First-principles data

Calculations on orthorhombic Cs2Te2 (Pbam) with HSE06 hybrid DFT yield an electronic contribution to the dielectric constant of 4.77, a refraction index of 2.18, a double refraction of 0.314, a below-gap reflectance of 0.138 and an optical polarizability of 23.3 Å³ per formula unit.
Calculations on monoclinic Al2Se3 (Cc) with HSE06 hybrid DFT yield an electronic contribution to the dielectric constant of 5.46, a refraction index of 2.34, a double refraction of 0.031, a below-gap reflectance of 0.160 and an optical polarizability of 17.6 Å³ per formula unit.
Calculations on cubic Mg3NiO4 (Pm-3m) with HSE06 hybrid DFT yield an electronic contribution to the dielectric constant of 3.54, a refraction index of 1.88, a double refraction of 0.000, a below-gap reflectance of 0.094 and an optical polarizability of 8.12 Å³ per formula unit.
With r2SCAN meta-GGA, we obtain for monoclinic CaAgBiS3 (P21/m) an electronic contribution to the dielectric constant of 7.88, an ε_ion of 44.3, a refraction index of 2.81, a double refraction of 0.288, a below-gap reflectance of 0.225 and an optical polarizability of 23.4 Å³ per formula unit.